Computed values

K4AgAuBi2 [C2/m] / PBE / unit cell volume (16 atoms): 587.9 Å³
CaAl2Se2S2 [P-4] / r2SCAN / unit cell volume (14 atoms): 350.4 Å³ / volume per atom: 25.03 Å³
Ta6CN2 [P312] / PBEsol / unit-cell volume: 119.1 Å³ / number of formula units Z: 1
ZrTiZn10 [C2/m] / vdW-DF3-opt1 / cell volume V: 354.8 Å³ / number of atoms in the cell: 24